Q: What does DFT (r2SCAN) give for Y6Ge2TeS3 (space group C2/m)?
A: The interband imaginary permittivity ε″ at 0.5 eV is 3.9, the interband imaginary permittivity ε″ at 0.75 eV is 11, the interband imaginary permittivity ε″ at 1 eV is 7.9, the interband imaginary permittivity ε″ at 1.25 eV is 8.5, the interband imaginary permittivity ε″ at 1.5 eV is 8.6 and the interband imaginary permittivity ε″ at 2 eV is 8.5.

Q: What does hybrid DFT (HSE06) give for K$_2$CaSnBr$_6$ (space group R3, no. 146)?
A: The calculated smallest valence-to-conduction band separation at the same k-point is 4.11 eV, the calculated band gap in the presence of spin-orbit coupling is 3.96 eV and the calculated E$_g$^dir (with SOC) is 4.01 eV.

Task: estimate the hybrid DFT (HSE06) result for BaBi2S6 (space group P-31m).
Answer: heat of formation -0.32 eV/atom

Q: What does DFT (r2SCAN) give for a (100) slab of CdZn$_2$Ge$_3$As$_2$P$_4$ (space group Fdd2, no. 43)?
A: The surface ionization potential (IP) is 5.42 eV.

Task: estimate the DFT (r2SCAN) result for Sr$_8$MgZn$_2$ (space group C2/m, no. 12) (remark: elastically unstable).
Answer: elastic tensor component C$_{44}$ 4.2 GPa, elastic tensor component C$_{55}$ 11.1 GPa, elastic tensor component C$_{66}$ -2.7 GPa, elastic tensor component C$_{15}$ -2.0 GPa, elastic tensor component C$_{25}$ -0.5 GPa and elastic tensor component C$_{35}$ 2.0 GPa

Task: estimate the DFT (PBEsol) result for ZrNbAl4 (space group F-43m) (remark: without LO-TO splitting).
Answer: highest optical phonon frequency at Γ 524 1/cm

Task: estimate the r2SCAN+rVV10 result for Rb4Pr3BiS8 (space group R-3m).
Answer: average volume per atom 29.3 Å3/atom

Q: What does DFT (r2SCAN) give for SrCaGe$_4$ (space group F$\bar{4}$3m, no. 216)?
A: The electron DOS effective mass is 0.35 m₀, the 300 K effective density of conduction-band states N$_C$ is 5.2e+18 per cm³, the CB1–CB2 separation is 0.00 eV, the effective hole mass is 0.062 m₀, the hole density-of-states effective mass is 0.13 m₀ and the 300 K effective density of valence-band states N$_V$ is 1.1e+18 per cm³.

Q: What does r2SCAN with HSE06 band edges give for the O$_\text{S}$ defect in Y$_2$OS$_2$ (space group P2$_1$/c, no. 14) (crystallographic site 4e, x/a = 0.18, y/b = 0.63, z/c = 0.58)?
A: The (0/+1) donor level above the valence band is 0.31 eV and the (0/+1) donor level below the conduction band is 3.27 eV.

Task: estimate the DFT (r2SCAN) result for Ag$_5$As (space group Cm, no. 8).
Answer: average volume per atom 17.6 Å3/atom

Q: What does DFT (r2SCAN) give for Na$_2$CaHf$_3$O$_8$ (space group R3m, no. 160)?
A: The m* of holes parallel to the (001) plane is 5.1 m₀.

Q: What does derived from HSE06, and from the study of doping limits (r2SCAN, against HSE06's band edges) give for SrBe2N2 (space group I4/mcm)?
A: The width of the Fermi-level window between the doping limits is 3.58 eV.

Task: estimate the DFT (PBEsol) result for K$_2$O$_6$IBr (space group R3m, no. 160) (remark: doubtful: the cell and its end members may not have kept one structure).
Answer: energy relative to the composition-weighted average of KO$_3$Br and KO$_3$I in their R3m forms 12.84 meV/atom

Q: What does hybrid DFT (HSE06) give for AuAlS$_2$ (space group Pna2$_1$, no. 33)?
A: The net magnetization is 0.00 μB/atom.

Q: What does DFT (r2SCAN) give for AlB$_2$N$_3$ (space group P3m1, no. 156) (biaxial ε$_∥$ = +2%, (11$\bar{2}$0) plane) (remark: without LO-TO splitting)?
A: The highest optical phonon frequency at Γ is 1130 1/cm.

Task: estimate the HISS result for a (101) slab of Ca$_3$Y (space group P4/nmm, no. 129) (thickness t = 11.1 Å) (remark: doubtful: it includes the strain energy of another functional's geometry).
Answer: surface energy per unit area 0.61 J/m2

Q: What does r2SCAN + spin-orbit coupling give for NaGa$_3$Te$_5$ (space group R32, no. 155)?
A: The bandgap (r2SCAN, SOC included) is 1.24 eV.

Task: estimate the r2SCAN+rVV10 result for C$_{10}$H$_8$Cl$_2$Fe (space group C2/c, no. 15).
Answer: electron occupation of the 3d subshell per iron atom 6.7, centroid of the occupied Fe 3d PDOS (E$_{VBM}$ = 0) -0.60 eV, electron occupation of the 2p subshell per carbon atom 3.0, electron occupation of the 1s subshell per hydrogen atom 0.7, centroid of the occupied H 1s PDOS (E$_{VBM}$ = 0) -7.04 eV and electron occupation of the 3p subshell per chlorine atom 5.1

Q: What does DFT (r2SCAN) give for Y$_2$Pd$_3$Sn$_5$ (space group Cmc2$_1$, no. 36)?
A: The Y 4d projected DOS at the Fermi level (states/eV per Y atom) is 0.53, the Pd 4d projected DOS at the Fermi level (states/eV per Pd atom) is 0.23, the Sn 5s projected DOS at the Fermi level (states/eV per Sn atom) is 0.13 and the Sn 5p projected DOS at the Fermi level (states/eV per Sn atom) is 0.29.

Task: estimate the hybrid DFT (HSE06) result for a (110) slab of antifluorite diberyllium carbide (outermost layer Be$_2$C, subsurface Be$_2$C, from the bulk band edges).
Answer: surface ionization potential (IP) 4.99 eV

Task: estimate the GW (G0W0 from r2SCAN) result for Zn$_3$SeS$_2$ (space group Cc, no. 9).
Answer: calculated smallest valence-to-conduction band separation at the same k-point 3.31 eV, quasiparticle weight at the valence band maximum 0.78, renormalisation factor Z at the conduction-band minimum 0.81, calculated band gap in the presence of spin-orbit coupling 3.26 eV and calculated E$_g$^dir (with SOC) 3.26 eV

Task: estimate the r2SCAN+rVV10 result for Rb3Sc3ThTe8 (space group R-3m) (at 300 K).
Answer: phonon thermal conductivity in the a direction inside one 100 nm grain 1.3 W m-1 K-1, single-grain lattice thermal conductivity κ$_l$ (b axis, 100 nm grain) 1.3 W m-1 K-1 and lattice thermal conductivity along the c axis within a single 100 nm grain 0.84 W m-1 K-1

Q: What does DFT (PBEsol) give for SrSn$_5$ (space group P6/mmm, no. 191) (in the unit cell of SrIn$_5$)?
A: The mean nearest-neighbor separation is 3.126 Å and the d$_{avg}$ (Sn site to first-shell neighbours) is 3.338 Å.

Q: What does DFT (r2SCAN) give for K2BaHgF6 (space group P21/c)?
A: The electric field gradient V$_{zz}$ at K is 1.85 ×10²¹ V/m², the K quadrupolar asymmetry parameter η$_Q$ is 0.94, the absolute value of eQV_zz/h at the potassium nucleus is 2.69 MHz, the maximum potassium nuclear quadrupole resonance (NQR) frequency is 1.53 MHz, the electric field gradient V$_{zz}$ at Ba is 5.18 ×10²¹ V/m² and the Ba quadrupolar asymmetry parameter η$_Q$ is 0.18.

Task: estimate the r2SCAN+U result for Ca2AlCrO5 (space group Ima2).
Answer: constant-volume specific heat (Cv, 298 K) 0.699 kJ/(kg K)

Q: What does PET-MAD-S 1.6 (machine-learned potential) give for Sc$_3$YGaN$_5$ (space group Imm2, no. 44)?
A: The heat of formation is -1.71 eV/atom.

Task: estimate the DFT (r2SCAN) result for orthorhombic CsPuWO6 (space group Imma).
Answer: E$_{hull}$ 59 meV/atom, cohesive energy 5.82 eV/atom, calculated density 7.08 g/cm3 and heat of formation with spin-orbit effects included -2.645 eV/atom

Task: estimate the r2SCAN + spin-orbit coupling result for holes in GaZr2(PO4)3 (space group R-3c) (remark: The holes are so heavy that they may hop rather than move in bands, which the calculation assumes).
Answer: thermopower S with 1e+18 carriers/cm³ at 900 K 775 μV K⁻¹, thermopower S with 1e+19 carriers/cm³ at 900 K 577 μV K⁻¹, thermopower S with 1e+20 carriers/cm³ at 900 K 378 μV K⁻¹ and thermopower S with 1e+21 carriers/cm³ at 900 K 173 μV K⁻¹

Q: What does DFT (r2SCAN) give for CaFe$_6$Ga$_6$ (space group Immm, no. 71)?
A: The net magnetization is 0.00 μB/atom.

Task: estimate the r2SCAN+rVV10 result for a (100) slab of Bi$_2$Po$_2$Te (space group Pnma, no. 62).
Answer: surface ionization potential (IP) 4.69 eV

Task: estimate the DFT (r2SCAN) result for KSrTiTaN4 (space group P4/nmm).
Answer: ⟨γ⟩_Wulff 0.49 J/m2, largest {hkl} Wulff area fraction 73 %, flatness of the minimum-surface-energy crystal shape 5.22, elongation of the equilibrium crystal shape 1, sphericity of the equilibrium crystal shape 0.60 and formation energy E$_f$ of 5 nm NPs -1.219 eV/atom

Q: What does r2SCAN+U give for Cu$_2$NiMn$_3$O$_8$ (space group R$\bar{3}$m, no. 166) (at a temperature of 600 K)?
A: The frequency ω at which the normalized cumulative κ$_L$ reaches 50% is 71 1/cm and the frequency ω at which the normalized cumulative κ$_L$ reaches 90% is 218 1/cm.